Calculated properties

Crystal  Symmetry  Case  Theory  Remark  Substitution energy [eV]
AgGa$_{6}$Sn  P4/mmm, no. 123  magnesium substituting for silver, substituted fraction x = 1/4  r2SCAN+SOC  -  -0.57
EuNiSi$_{2}$  Cmcm, no. 63  calcium substituting for europium, substituted fraction x = 1/8  DFT (r2SCAN)  not the ground state  0.36
YScInN$_{3}$  P2/m, no. 10  carbon substituting for nitrogen (next to 3 In, 1 Sc and 2 Y), substituted fraction x = 1/12  MACE-MPA-0 (machine-learned potential)  -  2.69
AgS2  Cc  Te substituting for S (site 4 of 4), 1 in 24  SevenNet-l3i5 (machine-learned potential)  -  -0.06
Zr$_{6}$AlTe$_{2}$  P31m, no. 157  selenium substituting for tellurium, substituted fraction x = 1/6  DFT (PBEsol)  -  -0.48
GaAl5As3Sb3  Pmm2  Sn substituting for Sb (site 1 of 3), 1 in 6  DFT (PBEsol)  doubtful  0.91
tetradymite (Bi2Te2S)  R-3m  Br substituting for Te, 1 in 14  optB88-vdW  doubtful: it includes the strain energy of another functional's geometry  -0.55
NaNb$_{3}$O$_{8}$ (sodium triniobate)  Pmmn, no. 59  chlorine substituting for oxygen (site 4 of 5), substituted fraction x = 1/32  DFT (r2SCAN)  -  4.33
ordered In$_{0.5}$Ga$_{0.5}$Sn  P4/mmm, no. 123  zinc substituting for indium, substituted fraction x = 1/8  DFT (r2SCAN)  doubtful: the cells may differ in a second way, such as a distortion that only some of them made, so their differences needn't come from the stated change  1.05
Hf$_{2}$Ge  I4/mcm, no. 140  cadmium substituting for germanium, substituted fraction x = 1/8  vdW-DF3-opt2  doubtful: it includes the strain energy of another functional's geometry  2.67
Ba2Au5Ag5  Pmmm  Ca substituting for Ba (next to 12 Ag and 6 Au), 1 in 4  DFT-LDA  doubtful: it includes the strain energy of another functional's geometry  0.00
LaRu$_{2}$Ga$_{2}$B  P4/mmm, no. 123  tin substituting for gallium, substituted fraction x = 1/8  DFT (PBEsol)  -  0.40
C15 NbCr2  Fd-3m  Cd substituting for Nb, 1 in 8  vdW-DF-cx  doubtful: it includes the strain energy of another functional's geometry  1.12
TiWCoPt  Pmmm  Pb substituting for Pt, 1 in 8  hybrid DFT (HSE06)  -  2.67
beta-yttrium disilicate  -  barium substituting for yttrium, substituted fraction x = 1/6  r2SCAN+D3(BJ)-ATM  -  4.93
TlBr$_{2}$I  P6$_{3}$/mmc, no. 194  chlorine substituting for iodine, substituted fraction x = 1/8  MACE-MPA-0 (machine-learned potential)  -  0.18
Mg$_{6}$PtIn$_{2}$  P31m, no. 157  cadmium substituting for indium, substituted fraction x = 1/12  hybrid DFT (HSE06)  -  0.16
ZrS (zirconium monosulfide)  P4/nmm, no. 129  tungsten substituting for zirconium, substituted fraction x = 1/16  PET-OMAD-S (machine-learned potential)  -  3.67
CaSc$_{2}$O$_{4}$ (calcium scandate)  Cmcm, no. 63  indium substituting for calcium, substituted fraction x = 1/6  DFT (PBEsol)  -  5.16
beta-NaFeO2-type zinc germanium nitride  -  tungsten substituting for zinc, substituted fraction x = 1/8  DFT (PBEsol)  -  4.92
Ca$_{2}$Ag$_{4}$ZnGa$_{3}$  C222, no. 21  indium substituting for gallium (4-fold site), substituted fraction x = 1/9  DFT (r2SCAN)  -  -0.04
RuCo8S8  I4/mmm  Cl substituting for S (4-fold site), 1 in 16  DFT (r2SCAN)  -  1.12
MgAu$_{8}$Al$_{2}$  P-1, no. 2  silicon substituting for aluminum, substituted fraction x = 1/6  DFT (PBEsol)  doubtful  1.40
InAl$_{3}$P$_{2}$As$_{2}$  P1, no. 1  antimony substituting for phosphorus (next to 3 Al and 1 In), substituted fraction x = 1/12  DFT (PBEsol)  -  0.91